Simulation summary

Q: What does DFT (r2SCAN) give for Al3Cu2 (#166)?
A: The cell volume V (hexagonal axes) is 208.5 Å³ and the number of formula units Z is 3.

Q: What does SevenNet-0 (machine-learned potential) give for Nb3N5 (#63)?
A: The cell volume V (Z = 4) is 425.4 Å³.

Task: estimate the rigid-ion Morse (force field) result for SiGeO4 (Cmmm).
Answer: cell volume V 106.4 Å³ and number of formula units Z 2

Q: What does HSEsol give for Cd8CuAg15Ge8Se32 (#1)?
A: The cell volume V is 1634 Å³ and the number of formula units Z is 1.

Task: estimate the DFT-PBEsol result for B4PAsBiSb (#6).
Answer: cell volume V (16 atoms) 251.6 Å³ and volume per atom 15.72 Å³

Task: estimate the AM05 result for InTlNa2 (#216).
Answer: cell volume V (16 atoms) 407.0 Å³ and volume per atom 25.44 Å³

Task: estimate the DFT-PBE result for NaLuO2 (I41/amd).
Answer: cell volume V (Z = 4) 206.4 Å³

Task: estimate the DFT-PBEsol result for chromium diarsenide (CrAs2) (#36).
Answer: cell volume V (Z = 4) 179.0 Å³

Task: estimate the HSE06+D3(BJ) result for ZrTe2 (R-3m).
Answer: cell volume V (hexagonal axes, Z = 6) 511.0 Å³

Task: estimate the DFT-PBEsol result for Ga5PSb4 (Cm).
Answer: cell volume V (20 atoms) 532.6 Å³

Q: What does rev-vdW-DF2 give for SnCuO2 (#99)?
A: The cell volume V is 64.33 Å³ and the number of atoms in the cell is 4.

Q: What does SevenNet-0 (machine-learned potential) give for beta-Sn (I41/amd)?
A: The cell volume V (4 atoms) is 115.2 Å³ and the volume per atom is 28.81 Å³.

Q: What does DFT (r2SCAN) give for Ta2AgKO6 (#155)?
A: The cell volume V (hexagonal axes, Z = 3) is 375.3 Å³.

Task: estimate the DFT-PBEsol result for CrFeCoGaC (Pmmm).
Answer: cell volume V (Z = 1) 52.68 Å³

Q: What does DFT (r2SCAN) give for Cd2Ge3O8 (P4332)?
A: The cell volume V (Z = 4) is 630.8 Å³.

Q: What does r2SCAN+D3(BJ) give for BiTeSeCl4 (P-1)?
A: The cell volume V is 438.1 Å³ and the number of formula units Z is 2.

Q: What does DFT-PBE give for B1 titanium carbide?
A: The cell volume V is 81.42 Å³, the number of formula units Z is 4 and the volume per atom is 10.18 Å³.

Q: What does DFT (r2SCAN) give for SnNa2MgTe4 (#82) (remark: doubtful: it relaxed to a cell whose proportions differ from the given one's by over 8%)?
A: The cell volume V (Z = 2) is 601.5 Å³.

Q: What does MACE-MPA-0 (machine-learned potential) give for Cd5SSe4 (#87)?
A: The cell volume V is 462.4 Å³, the number of atoms in the cell is 20 and the volume per atom is 23.12 Å³.

Q: What does r2SCAN+D3(BJ) give for MoScMgO4 (#74)?
A: The cell volume V (28 atoms) is 315.5 Å³.

Q: What does r2SCAN+rVV10 give for Ta4PdCo2Se12 (#12)?
A: The cell volume V is 812.8 Å³, the number of atoms in the cell is 38 and the volume per atom is 21.39 Å³.

Q: What does DFT (r2SCAN) give for Mo5W (#12)?
A: The cell volume V (12 atoms) is 188.9 Å³.

Task: estimate the MACE-MPA-0 (machine-learned potential) result for copper aluminum oxide (CuAlO2) (#122).
Answer: cell volume V 181.4 Å³ and number of atoms in the cell 16

Q: What does DFT (r2SCAN) give for Ni26Pt5AuGe31B (Pm)?
A: The cell volume V (64 atoms) is 884.5 Å³ and the volume per atom is 13.82 Å³.